DFT results

LaPdGeN (P4/nmm) by r2SCAN meta-GGA → ΔE_hull 0.0 meV atom⁻¹, cohesive energy per atom 5.21 eV/atom, density of states at the Fermi energy 0.41 per eV per atom, bare linear specific-heat coefficient γ_b 3.84 mJ/(mol K²), ρ 7.85 g cm⁻³
V2FeCoIr2Al2 (P-4m2) by r2SCAN meta-GGA → ΔE_hull 43 meV atom⁻¹, cohesive energy per atom 5.64 eV/atom, density of states at the Fermi energy 0.52 per eV per atom, bare linear specific-heat coefficient γ_b 9.76 mJ/(mol K²), ρ 10.45 g cm⁻³, ΔE_f with SOC -0.610 eV/atom